Calculations on orthorhombic ZnInNO (Pmc21, #26) with DFT (LDA) yield a conventional cell volume (8 atoms) of 106.3 Å³.

Calculations on trigonal Ti2VCrSi8 (P3221, #154) with DFT-r2SCAN yield a cell volume V (36 atoms) of 466.9 Å³ and a volume per atom of 12.97 Å³.

Calculations on C14 TaMn2 with HSEsol yield a volume of the conventional unit cell of 184.2 Å³ and a number of formula units Z of 4.

Calculations on trigonal SnGe2S3Se3 (P31m, #157) with PET-MAD-S 1.6+D3(BJ) (machine-learned potential) yield a volume of the unit cell of 200.9 Å³ and a number of formula units Z of 1.

Calculations on rutile NbO2 with DFT-PBEsol yield a unit cell volume of 71.66 Å³, a number of formula units Z of 2 and a volume per atom of 11.94 Å³.

With DFT-PBEsol, we obtain for rhombohedral MgGeN2 (R-3m, #166) a conventional cell volume (hexagonal axes, 12 atoms) of 113.5 Å³.

With PET-OMAD-S (machine-learned potential), we obtain for cubic MgNbRuIr (F-43m, #216) a conventional cell volume of 239.6 Å³, a number of atoms in the cell of 16 and a volume per atom of 14.98 Å³.

Calculations on Y3Ni3Zn2N2 (R-3m) with DFT-r2SCAN yield a volume of the conventional unit cell (hexagonal axes) of 944.0 Å³ and a number of formula units Z of 6.

With r²SCAN+rVV10, we obtain for monoclinic MnNi4Ge (C2/m, #12) a unit cell volume of 134.8 Å³, a number of formula units Z of 2 and a volume per atom of 11.23 Å³.

Calculations on tetragonal CoAgAl2 (P4/mmm, #123) with DFT-PBEsol yield a volume of the conventional unit cell of 54.47 Å³ and a number of atoms in the cell of 4.

Calculations on monoclinic Mn2SiMoO7 (Cm, #8) with DFT-PBEsol yield a unit cell volume (Z = 2) of 269.2 Å³.

With PET-OMat-S (machine-learned potential), we obtain for monoclinic LaY5P2As4 (C2/m, #12) a unit cell volume of 597.4 Å³ and a number of atoms in the cell of 24.

Calculations on weberite-type Ag2ZnAlF7 with DFT-r2SCAN yield a cell volume V of 554.8 Å³ and a number of atoms in the cell of 44.

With PET-MAD-S 1.6+D3(BJ) (machine-learned potential), we obtain for trigonal Zn2NCl (P3m1, #156) a cell volume V of 64.56 Å³, a number of formula units Z of 1 and a volume per atom of 16.14 Å³.

Calculations on Ba2CuO3 (Immm) with DFT-r2SCAN yield a volume of the unit cell (Z = 2) of 204.3 Å³ and a volume per atom of 17.02 Å³.

With SevenNet-l3i5 (machine-learned potential), we obtain for rhombohedral In2GaAlSb4 (R3m, #160) a conventional cell volume (hexagonal axes) of 797.5 Å³ and a number of formula units Z of 3.

With SG4, we obtain for wakefieldite (YVO4) a volume of the unit cell (24 atoms) of 316.1 Å³.

With DFT-PBEsol, we obtain for AuAg4NiSn2 (Amm2) a cell volume (16 atoms) of 276.2 Å³.

With GFN1-xTB (tight binding), we obtain for trigonal Sn4CGe3 (P3m1, #156) a volume of the unit cell of 192.3 Å³, a number of atoms in the cell of 8 and a volume per atom of 24.04 Å³.

With DFT-PBEsol, we obtain for rutile FeF2 (P42/mnm) a conventional cell volume (Z = 2) of 68.94 Å³.

Calculations on orthorhombic MgTe2 (Pnnm, #58) with DFT-HSE06 yield a conventional cell volume of 180.9 Å³, a number of formula units Z of 2 and a volume per atom of 30.15 Å³.

Calculations on SnY4S7 (P-3m1) with optPBE-vdW yield a unit cell volume (12 atoms) of 312.1 Å³ and a volume per atom of 26.01 Å³.

With DFT-HSE06, we obtain for BaLaCoO4 (I4mm) (remark: doubtful: it relaxed to a cell whose proportions differ from the given one's by over 8%) a volume of the conventional unit cell of 194.6 Å³, a number of atoms in the cell of 14 and a volume per atom of 13.90 Å³.

Calculations on TaWC (P3m1) with DFT-PBEsol yield a volume of the unit cell (Z = 1) of 38.76 Å³ and a volume per atom of 12.92 Å³.

Calculations on BaCu2O2 (I41/amd) with MACE-MPA-0 (machine-learned potential) yield a cell volume V of 337.6 Å³ and a number of formula units Z of 4.

With DFT-r2SCAN, we obtain for Ca2LaNbO6 (R3) a unit cell volume (hexagonal axes) of 418.5 Å³, a number of atoms in the cell of 30 and a volume per atom of 13.95 Å³.

Calculations on monoclinic ordered Si0.5Sn0.5 (Cm, #8) with DFT (LDA) yield a conventional cell volume of 315.5 Å³ and a number of atoms in the cell of 12.

With r²SCAN+rVV10, we obtain for orthorhombic K2NaGaSb2 (Ibam, #72) a unit cell volume of 766.1 Å³, a number of atoms in the cell of 24 and a volume per atom of 31.92 Å³.

Calculations on ilmenite NiTiO3 with BLYP yield a cell volume V (hexagonal axes) of 317.1 Å³ and a number of formula units Z of 6.

With DFT-PBEsol, we obtain for monoclinic Sn2Si5GeC2 (Cm, #8) a unit cell volume of 355.4 Å³ and a number of formula units Z of 2.

Calculations on cubic NiN2O6 (Pa-3, #205) with SevenNet-l3i5 (machine-learned potential) yield a volume of the conventional unit cell of 427.6 Å³ and a number of formula units Z of 4.

Calculations on SnSi2CGe2 (P3m1) with DFT-PBEsol yield a unit cell volume (Z = 1) of 116.2 Å³.